{"formula": "Na6Bi2O", "sg": "C2/m", "xc": "r2SCAN+rVV10", "unit cell volume [Å³]": 443.2, "number of atoms in the cell": 18}
{"formula": "intermetallic EuCdZn10", "sg": "No. 141", "xc": "PBE+U", "unit cell volume (Z = 4) [Å³]": 820.3}
{"formula": "As3In4N", "sg": "No. 25", "xc": "SOGGA", "unit cell volume [Å³]": 193.0, "number of formula units Z": 1, "volume per atom [Å³]": 24.12}
{"formula": "Al2As3In3P2", "sg": "No. 160", "xc": "HSE06 hybrid DFT", "cell volume (hexagonal axes) [Å³]": 752.1, "number of formula units Z": 3, "volume per atom [Å³]": 25.07}
{"formula": "barium gold antimonide (Ba6Au3Sb)", "sg": "No. 38", "xc": "r2SCAN meta-GGA", "unit cell volume [Å³]": 773.2, "number of formula units Z": 2}
{"formula": "MgSeTe2Zn2", "sg": "No. 156", "xc": "r2SCAN meta-GGA", "conventional cell volume [Å³]": 168.3, "number of atoms in the cell": 6}
{"formula": "potassium nickel neptunium oxide (K3NiNp2O9)", "sg": "No. 164", "xc": "r2SCAN+U", "unit cell volume (15 atoms) [Å³]": 210.2}
{"formula": "BST 50/50", "sg": "No. 160", "xc": "rigid-ion Morse (force field)", "remark": "doubtful", "unit-cell volume (hexagonal axes) [Å³]": 373.9, "number of atoms in the cell": 30}
{"formula": "Li4SSe4Si2Te", "sg": "No. 8", "xc": "DFT (PBEsol)", "unit cell volume [Å³]": 552.8, "number of formula units Z": 2}
{"formula": "chromium(III) tantalate", "sg": "No. 65", "xc": "DFT (PBE)", "volume of the unit cell (Z = 2) [Å³]": 133.1, "volume per atom [Å³]": 11.09}
{"formula": "K2PdBr6", "sg": "Fm-3m", "xc": "r2SCAN+rVV10", "unit cell volume [Å³]": 1056, "number of formula units Z": 4}
{"formula": "Au2Ba2CS", "sg": "No. 187", "xc": "DFT (PBEsol)", "unit cell volume (Z = 1) [Å³]": 137.9}